Compound  Space group  Method  Remark  300 K ab-plane hole mobility μ$_{h}$ [cm2/V·s]  Mobility of holes in the c direction at 300 K [cm2/V·s]  Average hole mobility in the strained plane at 300 K [cm2/V·s]  Hole mobility μ$_{h}$ normal to the plane of strain at 300 K [cm2/V·s]
ordered Mg$_{0.5}$Zn$_{0.5}$Se$_{0.5}$Te$_{0.5}$  R3m  PBEsol on HSE06 bands + spin-orbit coupling  doubtful  156.3  12.40  156.3  12.40